We ran r2SCAN on monoclinic ScInGaAlN4 (space group Pm) and found that its unit cell volume is 102.4 Å³, its number of atoms in the cell is 8 and its volume per atom is 12.80 Å³.
When cubic Ba2AlIrO6 (space group Fm-3m) is calculated with r2SCAN, the unit cell volume (40 atoms) is 493.6 Å³.
When tetragonal Sr2Rh2GeSi (space group P4mm) is calculated with PBEsol, the unit cell volume is 141.4 Å³, the number of formula units Z is 1 and the volume per atom is 23.56 Å³.
We ran r2SCAN+D4 on cubic copper ditelluride (CuTe2) (space group Pa-3) and found that its unit cell volume (12 atoms) is 287.2 Å³.
When tetragonal MgZr2Au3 (space group P4/mmm) is calculated with PBEsol, the unit cell volume is 110.1 Å³, the number of atoms in the cell is 6 and the volume per atom is 18.35 Å³.
When hexagonal YNi2Zn3 (space group P6/mmm) is calculated with PBEsol, the unit cell volume is 88.62 Å³ and the number of formula units Z is 1.
We ran EAM (force field) on tetragonal CoPd4Ni2Ag (space group P4mm) and found that its unit cell volume (Z = 1) is 110.7 Å³ and its volume per atom is 13.84 Å³.
When orthorhombic Ca2BiO4 (space group Pbam) is calculated with r2SCAN+rVV10, the unit cell volume (14 atoms) is 198.0 Å³.
When hexagonal Ga2AlAs3 (space group P63mc) is calculated with PBE+D3(BJ), the unit cell volume is 276.2 Å³ and the number of formula units Z is 2.
When Na2O6IBr (space group P21) is calculated with PBEsol, the unit cell volume (20 atoms) is 305.8 Å³.
When monoclinic YInGaAs3 (space group C2/m) is calculated with PET-OMat-S (machine-learned potential), the unit cell volume (24 atoms) is 555.3 Å³ and the volume per atom is 23.14 Å³.
We ran PBEsol on zincblende copper monochloride and found that its unit cell volume is 148.5 Å³, its number of formula units Z is 4 and its volume per atom is 18.56 Å³.
We ran PBE on rhombohedral Ta2Nb3C5 (space group R-3m) and found that its unit cell volume (hexagonal axes) is 337.2 Å³ and its number of formula units Z is 3.
When orthorhombic ordered YSi0.5Ge0.5 (space group Amm2) is calculated with r2SCAN, the unit cell volume is 177.7 Å³ and the number of atoms in the cell is 8.
We ran r2SCAN+rVV10 on rhombohedral CsBiS2 (space group R-3m) and found that its unit cell volume (hexagonal axes) is 360.8 Å³ and its number of atoms in the cell is 12.
We ran r2SCAN on tetragonal Ta3Mn (space group P4/mmm) and found that its unit cell volume is 64.62 Å³ and its number of atoms in the cell is 4.
We ran r2SCAN on orthorhombic LaAu2InO4 (space group Pbcn) and found that its unit cell volume (Z = 4) is 542.1 Å³ and its volume per atom is 16.94 Å³.
When rhombohedral calcium zirconium trioxide (CaZrO3) (space group R-3) is calculated with PBEsol, the unit cell volume (hexagonal axes, 30 atoms) is 403.4 Å³.
We ran r2SCAN on rhombohedral LaEu3Al8 (space group R3m) and found that its unit cell volume (hexagonal axes) is 785.5 Å³ and its number of formula units Z is 3.
We ran PBEsol on tetragonal RuCuAl4 (space group P4/mmm) and found that its unit cell volume is 98.22 Å³ and its number of atoms in the cell is 6.
We ran MACE-MPA-0 (machine-learned potential) on As2O2Te (space group I4/mmm) and found that its unit cell volume (Z = 2) is 159.8 Å³.
When tetragonal Ni4FeS4 (space group P4mm) is calculated with r2SCAN, the unit cell volume is 137.4 Å³, the number of formula units Z is 1 and the volume per atom is 15.27 Å³.
When LaPtSb (space group F-43m) is calculated with PBEsol, the unit cell volume is 309.7 Å³ and the number of atoms in the cell is 12.
When Sn2CSi5 (space group Cmm2) is calculated with PBE+D3, the unit cell volume (Z = 2) is 331.4 Å³ and the volume per atom is 20.71 Å³.
We ran r2SCAN+rVV10 on anti-CdI2-type dititanium monoxide and found that its unit cell volume (3 atoms) is 36.06 Å³.
When tetragonal Sc2SiSe (space group P4/mmm) is calculated with MS-B86bl, the unit cell volume (Z = 1) is 83.17 Å³.
We ran r2SCAN on AcSn5 (space group Immm) and found that its unit cell volume is 355.9 Å³, its number of formula units Z is 2 and its volume per atom is 29.66 Å³.
We ran LAK on hexagonal LaPt5 (space group P6/mmm) and found that its unit cell volume is 117.1 Å³ and its number of atoms in the cell is 6.
When rhombohedral BeZn4S3Te2 (space group R3m) is calculated with SevenNet-l3i5 (machine-learned potential), the unit cell volume (hexagonal axes) is 681.2 Å³, the number of atoms in the cell is 30 and the volume per atom is 22.71 Å³.
We ran MACE-MPA-0 (machine-learned potential) on hexagonal MoRuSi (space group P-6m2) and found that its unit cell volume (Z = 1) is 41.87 Å³.
When orthorhombic MoPt2 (space group Immm) is calculated with MEAM (force field), the unit cell volume is 89.28 Å³ and the number of formula units Z is 2.
We ran PBEsol on orthorhombic Cs2PbSnBr3Cl3 (space group Cmmm) and found that its unit cell volume is 737.9 Å³, its number of atoms in the cell is 20 and its volume per atom is 36.90 Å³.